Computed values

With r²SCAN, we obtain for a neutral tin-site vacancy in Sn4Ni3U3 (I-43d) (Sn-rich regime) an unrelaxed formation energy E_f of 2.68 eV and a change in net magnetisation of 0.1 Bohr magnetons.
With r2SCAN+rVV10, we obtain for a neutral selenium-site vacancy in Ba2SiSe4 (P21/m) (Wyck. 4f, frac. coords [0.01, 0.51, 0.28], Se-rich regime) an unrelaxed formation energy E_f of 3.17 eV and a change in net magnetisation of 0.0 Bohr magnetons.